r2SCAN+U shifted to the HSE06 gap run on Ba₂Co(PO₄)₂ (space group P2₁/c) finished: direct-transition absorption onset at α = 1 × 10⁴ cm⁻¹ = 5.29 eV, computed onset energy in excess of the band gap Eg = 0.40 eV, direct-transition absorption onset at α = 10 × 10⁴ cm⁻¹ = 7.00 eV, coefficient of direct absorption for 589 nm light = 0.00 per μm, theoretical maximum power conversion efficiency of a 0.5 μm thick solar cell from direct absorption = 0.0 %
r2SCAN shifted to the HSE06 gap run on RaNb₂O₆ (radium niobium oxide) (space group P2₁/c) finished: direct-transition absorption onset at α = 1 × 10⁴ cm⁻¹ = 4.80 eV, computed onset energy in excess of the band gap Eg = 0.70 eV, direct-transition absorption onset at α = 10 × 10⁴ cm⁻¹ = 5.03 eV, coefficient of direct absorption for 589 nm light = 0.00 per μm, theoretical maximum power conversion efficiency of a 0.5 μm thick solar cell from direct absorption = 0.0 %